DFT results

Task: estimate the r²SCAN result for Zr2CoAs2 (space group P63/mmc).
Answer: occupation n_4d per Zr atom 3.2, centroid of the occupied Zr 4d PDOS (E<sub>F</sub> = 0) -3.02 eV, occupation n_3d per Co atom 7.9, centroid of the occupied Co 3d PDOS (E<sub>F</sub> = 0) -2.18 eV, occupation n_4s per As atom 1.5 and centroid of the occupied As 4s PDOS (E<sub>F</sub> = 0) -12.19 eV

Q: What does r²SCAN give for Mg3Hg4S5Se2 (space group R3m) (remark: without LO-TO splitting)?
A: The highest optical phonon frequency at Γ is 374 1/cm.